Simulation summary

- HfTiCH2 (space group P3m1): r²SCAN enthalpy of formation -0.84 eV atom⁻¹
- Pb2 Pd3 Te2 (space group R-3m, no. 166): r²SCAN theoretical density 9.91 g/cm3, energy relative to competing phases 28 meV/atom, atomization energy per atom 3.59 eV atom⁻¹, density of states at the Fermi level 0.53 per eV per atom [experiment: Pb2 Pd3 Te2 (pašavaite, orthorhombic, Pmmn): density 9.9 g/cm³]
- Hg2 In2 Li1 (space group Immm, no. 71): r²SCAN V/N 22.6 Å^3/atom
- Ba1 Ge1 Pd2 (space group P6₃/mmc, no. 194): r²SCAN enthalpy of formation -0.68 eV atom⁻¹
- MgTe (space group F-43m): PBEsol theoretical density 3.781 g/cm3, average nearest-neighbor distance ⟨d_NN⟩ 2.788 Å, unit-cell edge length a 6.438 Å, avg. NN distance at the Mg site (4 neighbors) 2.788 Å [experiment: a = 6.42 Å (zincblende); MgTe (phase not stated): density 3.86 g/cm³]
- RbSc5Te8 (space group C2/m): HSE06 computed energy band gap 0.99 eV
- In3GaSb4 (space group P-43m): PET-OMAD-S (machine-learned potential) bulk modulus B 42 GPa
- Dy4 Ge3 S12 (space group R3c, no. 161): r²SCAN (remark: 4f moments left out) magnetic moment 0.00 Bohr magnetons per atom
- Ag2 Bi1 Se4 Y1 (space group Cmm2, no. 35): r2SCAN+rVV10 V/N 25.0 Å^3/atom
- Rb2KFeF5 (space group P-421m): PBEsol enthalpy of formation -2.44 eV atom⁻¹
- O6 Re1 Ta1 (space group R3, no. 146): r²SCAN optical dielectric constant 6.06, minimum optical vibrational frequency 53 cm-1, highest zone-centre vibrational frequency including the LO shift 1049 cm-1, width of the range with a negative dielectric constant within the 770–1250 cm⁻¹ window 157 cm-1
- H5O2F (space group P21): r2SCAN+rVV10 energy gain from the polar distortion 27.2 meV/atom, ferroelectric switching barrier 27.2 meV/atom
- RhPtCu2 (space group P4/mmm): PET-OMat-S (machine-learned potential) lowest zone-center optical phonon frequency (negative if imaginary) 113.0 cm-1
- MoGeSi (space group I4mm), (110) surface, 4.6 Å film: PBE surface energy γ 1.82 J/m²
- Cs3Sc3Hf2S10 (space group Cm): HSE06, on the structure from r2SCAN+rVV10 electronic contribution to the relative permittivity at the HSE06 level 4.78
- Co1 Ge1 Th1(0 1 0) surface (space group Pnma, no. 62): PET-MAD E_TS for NH₃ dissociation (relaxed and evaluated with an ML potential) -0.18 eV, MLIP molecular adsorption energy of NH₃ (MLIP-relaxed structures) -1.10 eV, E_ads(dissociated NH₃, adjacent fragments, MLIP//MLIP) -1.27 eV